HSE06 hybrid DFT run on monoclinic NaPS₃ (No. 9) finished: cell volume V (20 atoms) = 504.4 Å³
r2SCAN meta-GGA run on trigonal MgCd₃SeTe₃ (No. 156) finished: cell volume = 266.0 Å³, number of formula units Z = 1, volume per atom = 33.25 Å³
r2SCAN meta-GGA run on Nb2BP (P63/mmc) finished: unit-cell volume (Z = 2) = 113.4 Å³
HSE06 hybrid DFT run on rhombohedral MgMnPd₂ (No. 166) finished: cell volume (hexagonal axes, 12 atoms) = 188.6 Å³, volume per atom = 15.72 Å³
r2SCAN meta-GGA run on Y4PdAl12 (Im-3m) finished: conventional cell volume (34 atoms) = 641.6 Å³
HSE06 hybrid DFT run on InAlGa2As2Sb2 (Pm) finished: unit cell volume = 217.4 Å³, number of atoms in the cell = 8
PET-OMAD-S+D3(BJ) (machine-learned potential) run on monoclinic CdZnCl₂Br₂ (No. 8) finished: volume of the unit cell = 280.8 Å³, number of atoms in the cell = 12
r²SCAN+D3(BJ) run on triclinic C₆H₁₀INPbS₂ (No. 2) finished: cell volume (Z = 2) = 518.7 Å³, volume per atom = 12.35 Å³
mBEEF run on monoclinic LiSn₂I₅ (No. 5) finished: unit cell volume (Z = 2) = 672.0 Å³, volume per atom = 42.00 Å³
rVV10 run on AlB2-type ThNi₂ finished: cell volume (Z = 1) = 56.48 Å³
DFT-LDA run on tetragonal TaWC₂ (No. 123) finished: cell volume = 41.73 Å³, number of atoms in the cell = 4
DFT (PBEsol) run on tetragonal In₃GaN₄ (No. 121) finished: unit cell volume = 229.9 Å³, number of formula units Z = 2
r²SCAN+U run on orthorhombic RaUO₄ (No. 57) finished: unit cell volume = 406.8 Å³, number of atoms in the cell = 24
r2SCAN meta-GGA run on trigonal CsKGe₂As₂ (No. 156) finished: unit cell volume = 175.6 Å³, number of formula units Z = 1, volume per atom = 29.27 Å³
rVV10 run on HfZrPtS6 (Cm) finished: unit cell volume = 391.1 Å³, number of formula units Z = 2, volume per atom = 21.73 Å³
r²SCAN+rVV10 run on tetragonal K₂PdBr₄ (No. 123) finished: cell volume (7 atoms) = 227.9 Å³